DFT results

## Ni8Ge2B3 (Pmmn)
r2SCAN results
remark: metallic, and in good metals electrons carry most of the heat
electronic thermal conductivity by Wiedemann Franz at 300 K (PBEsol): 33 W/(m K)
bulk over shear modulus: 2.38
longitudinal sound speed: 6.35 km/s
transverse sound speed: 3.30 km/s
mean sound speed: 3.69 km/s
Debye temperature: 513 K
minimum lattice thermal conductivity: 1.6 W/(m K)

## C7H8BNO2 (P212121)
r2SCAN+rVV10 results
gap slope with pressure: -2.4 meV/GPa
computed gap slope with log volume: 0.04 eV
computed least direct gap slope with log volume: -0.12 eV
hydrostatic bulk modulus: 17.3 GPa

## Pnma Ru2Si(010) covered by P213 CoSi(110)
r2SCAN+rVV10 results
work of separation: 3.84 J/m²
shortest distance across: 2.32 Å
contact potential: 0.151 eV

## AlGaP2 (P-4m2), phosphorus self-interstitial
r2SCAN with HSE06 band edges results
remark: further charges may be stable
transition level above valence band (+3/+1): 0.01 eV
transition level below conduction band (+3/+1): 2.27 eV
transition level above valence band (+1/-1): 1.32 eV
transition level below conduction band (+1/-1): 0.97 eV

## InNi2FeN (P4/mmm)
r2SCAN results
nearest neighbours (Fe–N): 1.92 Å
nearest neighbours (Ni–N): 1.94 Å
nearest neighbours (Ni–In): 2.73 Å

## GaScTe3 (R3m)
the study of doping limits (r2SCAN+rVV10, against HSE06's band edges) results
p-type doping limit above the valence-band top: -0.49 eV
n-type doping limit below the conduction-band bottom: 0.10 eV

## Ga6ZnAg (C2/m)
r2SCAN results
resistivity times mean free path along worst axis: 15.2 ×10⁻¹⁶ Ω m²

## AlLiGeSe4 (I-4)
HSEsol results
net magnetic moment: 0.00 μB/atom

## C11H11NO4 (P21)
r2SCAN+rVV10 results
mean Bader basin volume (C): 8.9 Å³
mean Bader basin volume (H): 5.4 Å³
mean Bader basin volume (O): 16.2 Å³
mean Bader basin volume (N): 13.7 Å³

## TmRbS2 (R-3m)
r2SCAN+rVV10 results
vibrational free energy (50 K): 30 meV/atom
vibrational free energy (100 K): 25 meV/atom
vibrational free energy (200 K): 4 meV/atom
vibrational free energy (298 K): -27 meV/atom
vibrational free energy (600 K): -167 meV/atom
vibrational free energy (1000 K): -412 meV/atom

## CdMgK2P2 (P-4m2)
PET-OMAD-S (machine-learned potential) results
lowest optical phonon at the zone centre (negative if imaginary): 96.66 cm⁻¹
mean lattice thermal conductivity at 300 K: 2.445 W/(m K)
lattice thermal conductivity across the c axis at 300 K: 3.141 W/(m K)
lattice thermal conductivity along the c axis at 300 K: 1.052 W/(m K)
mean lattice thermal conductivity at 300 K with a single isotope of each element: 2.468 W/(m K)

## Ag3AuBa2Ge4 (P-4m2), at 6 GPa
MS0 results
computed band gap: 0.00 eV

## DyRbO2 (R-3m), chlorine-on-oxygen substitution
r2SCAN with HSE06 band edges results
remark: further charges may be stable; 4f levels left out
transition level above valence band (+1/0): 5.04 eV
transition level below conduction band (+1/0): 0.04 eV

## copper aluminum ditelluride (Pm), two-dimensional structure, 1 layer
r2SCAN+D3(BJ)+SOC results
cleavage energy: 0.32 J/m2

## CoFeF6 (R-3)
HISS results
computed band gap: 5.01 eV

## Mg3Y2La (P4/mmm)
r2SCAN results
permittivity at 633 nm (ε1): -4.4
permittivity at 633 nm (ε2): 17

## RuCo3Sc2 (P63/mmc)
r2SCAN results
quadrupole coupling size (Co): 22.2 MHz
highest NQR line (Co): 4.52 MHz
field gradient Vzz (Ru): -6.42 ×10²¹ V/m²
field gradient's asymmetry (Ru): 0.00
quadrupole coupling size (Ru): 71.4 MHz
highest NQR line (Ru): 21.4 MHz

## P in place of Ge or Si at the interface of C49-TiSi2(010) on Si0.5Ge0.5(001), 1.62×10¹⁴ per cm²
HSE06 results
remark: an idealized interface; the same calculation in r2SCAN failed its lab check
electron barrier: 0.62 eV
hole barrier: 0.31 eV

## InGeTe3 (P-31m), Sb on Te's site
r2SCAN+rVV10 with HSE06 band edges results
remark: further charges may be stable
emission width at 300 K (electron capture at charge 0): 0.19 eV

## RhSbTe (P213)
r2SCAN shifted to the HSE06 gap results
refractive index at long wavelengths: 4.62
electronic permittivity: 21.4
refractive index at 589 nm: 5.33
onset of direct absorption at 1 per μm: 1.00 eV
computed onset above band gap: 0.25 eV
onset of direct absorption at 10 per μm: 1.36 eV

## iron(III) tantalate (Pna21)
r2SCAN+U results
field gradient Vzz (Fe): 3.10 ×10²¹ V/m²
field gradient's asymmetry (Fe): 0.71
field gradient Vzz (Ta): 15.9 ×10²¹ V/m²
field gradient's asymmetry (Ta): 0.60
quadrupole coupling size (Ta): 1215 MHz
highest NQR line (Ta): 250 MHz

## FeGeB2O6 (P-1), at 300 K
r2SCAN+U results
lattice thermal conductivity: 16 W/(m K)
isotopically pure lattice thermal conductivity: 16 W/(m K)
lattice thermal conductivity in 100 nm grains: 10 W/(m K)
lattice thermal diffusivity: 5.6 mm²/s
isochoric heat capacity: 2.81 MJ/(m³ K)
heat capacity weighted anharmonic linewidth percent of frequency: 0.93

## zinc citrate dihydrate (P-1), hole transport
HSE06 with spin–orbit coupling results
remark: The holes are so heavy that they may hop rather than move in bands, which the calculation assumes
Seebeck coefficient at 600 K (doping 1e+18 per cm³): 735 μV/K
Seebeck coefficient at 600 K (doping 1e+19 per cm³): 537 μV/K
Seebeck coefficient at 600 K (doping 1e+20 per cm³): 337 μV/K
Seebeck coefficient at 600 K (doping 1e+21 per cm³): 122 μV/K

## β-Al0.25In0.5Ga1.25O3–β-(InxGa1−x)2O3 (x = 0.125) heterointerface grown on β-Ga2O3(010)
a dielectric-dependent hybrid with spin–orbit coupling results
electron barrier from the first layer into the second: 0.094 eV
computed first layer's gap: 4.582 eV
computed second layer's gap: 4.846 eV